Sc3Bi2AgSe8 (R3m); r²SCAN; cell volume (hexagonal axes) 1158 Å³; number of formula units Z 3
K2BaPtO4 (I-4m2); BEEF-vdW; cell volume 294.4 Å³; number of formula units Z 2
ScZrNi2Sn2 (P-4m2); r²SCAN; unit cell volume 115.1 Å³; number of atoms in the cell 6
TaTe3 (P2_1/m); r²SCAN+D4; unit cell volume 229.6 Å³; number of atoms in the cell 8
KBaSrO6I (R3); GGA-PBEsol; volume of the conventional unit cell (hexagonal axes) 542.3 Å³; number of formula units Z 3
MgAl2Se4 (R-3m); r²SCAN; unit cell volume (hexagonal axes) 517.9 Å³; number of atoms in the cell 21
AuPbBi (F-43m); GGA-PBEsol; volume of the unit cell (12 atoms) 333.6 Å³
Cr2Te2O9 (C2/c); r²SCAN+rVV10; cell volume V 555.4 Å³; number of atoms in the cell 52
tetragonal silicon disulfide (I-42d); PET-OMat-S (machine-learned potential); unit cell volume 279.2 Å³; number of atoms in the cell 12
Na2SrBiF (P4/mmm); HSE; conventional cell volume (Z = 1) 121.8 Å³
Ca7Mn16BeAs16 (Cm); r²SCAN; volume of the conventional unit cell 1708 Å³; number of formula units Z 2
Ta3Nb3Pt2 (Pmm2); r²SCAN; volume of the unit cell 138.0 Å³; number of atoms in the cell 8; volume per atom 17.25 Å³
Pb2La2ZnW2O12 (R-3); HSE; unit-cell volume (hexagonal axes) 749.9 Å³; number of formula units Z 3
InGaAlPTe3 (Cm); HSE; conventional cell volume (14 atoms) 414.2 Å³
Sr3ZrO5 (C2); r²SCAN; unit cell volume 2321 Å³; number of formula units Z 16
Cs2InBiBr6 (Fm-3m); PET-OMat-S (machine-learned potential); volume of the conventional unit cell (Z = 4) 1728 Å³; volume per atom 43.20 Å³
Ca6TiO8 (Fm-3m); PBE0; unit cell volume (60 atoms) 835.2 Å³
Ca2Zr2PbGeO10 (P1); r²SCAN; conventional cell volume (16 atoms) 218.7 Å³
Al3PAsSb (Imm2); PET-MAD-S 1.6 (machine-learned potential); cell volume (12 atoms) 289.6 Å³; volume per atom 24.13 Å³
Be2ZnCdSi4P8 (C2); GGA-PBEsol; unit cell volume 586.3 Å³; number of atoms in the cell 32
MnFePd (Cm); PET-OMat-S (machine-learned potential) (remark: doubtful); cell volume (6 atoms) 82.83 Å³
Ag2CuAl (Pmm2); PET-MAD-S 1.6 (machine-learned potential); conventional cell volume 120.8 Å³; number of atoms in the cell 8; volume per atom 15.10 Å³
MgAs2O6 (P-31m); r²SCAN; unit-cell volume (Z = 1) 89.46 Å³
B2 HfCo (Pm-3m); GGA-PBEsol; unit cell volume (Z = 1) 30.22 Å³; volume per atom 15.11 Å³